DFT results

niobium-doped WSe2 with a dopant concentration of 10^20.52 cm⁻³, annealed at 1050 °C after growth at 1075 °C, an anion share of 0.65 and a hydrogen partial pressure of 10^−1 bar by VASP (PBEsol with hybrid band edges) -> log10 of the hole concentration in cm⁻³ 20.52, acceptor level above the valence band maximum 0.139 eV, log₁₀ of the solubility C_sol in cm⁻³ 20.87, supersaturation of the dopant -0.209 eV
GaSe, doped with 10^17.5 cm⁻³ Mg, grown at 700 °C with anion share 1 by VASP (PBEsol with hybrid band edges) -> log10 of the hole concentration in cm⁻³ 15.16, log₁₀ of the solubility C_sol in cm⁻³ 16.32